First-principles data

r2SCAN with spin–orbit coupling predicts that Ag3GeF7 in Cm, no. 8 (remark: The undoped crystal's own electrons and holes change the coefficient by 10 μV/K or more up to 10¹⁹ per cm³ at 900 K, and the second set's often at heavier doping and lower temperature too. Those values hang on the gap, and on giving electrons and holes the same relaxation time. r2SCAN usually makes a gap too narrow. HSE06 gives these bands a gap of 2.51 eV; The holes are so heavy that they may hop rather than move in bands, which the calculation assumes) has an undoped conductivity σ divided by scattering time τ at 900 K of 0.0095 ×10¹⁸ per Ω m s.
r²SCAN predicts that KCaBO3 in C2/m, no. 12 has a theoretical smallest direct band-gap energy Eg,dir of 3.69 eV.
r²SCAN predicts that calcium gallium germanide (Ca3Ga2Ge2) in C2/m, no. 12 has an elastic stiffness C11 of 97.7 GPa, an elastic stiffness C12 of 21.4 GPa, an elastic stiffness C13 of 28.8 GPa, an elastic stiffness C22 of 108 GPa, an elastic stiffness C23 of 24.2 GPa and an elastic stiffness C33 of 105 GPa.
r²SCAN gives barium copper silver antimonide (Ba2CuAgSb2) in P-6m2, no. 187 (uniaxially strained by +1% along [11-20]) a lattice constant c of 9.408 Å, a volumetric mass density of 6.196 g/cm³, a mean nearest-neighbor separation of 3.021 Å, a shortest bond length from Ag to its first coordination sphere of 2.743 Å, a maximum distance from Ag to its first-shell neighbors of 2.753 Å and an avg. transverse strain εT of -0.262 %.